TaCu2 (P6/mmm) | r²SCAN | cell volume (3 atoms) 40.35 Å³ | volume per atom 13.45 Å³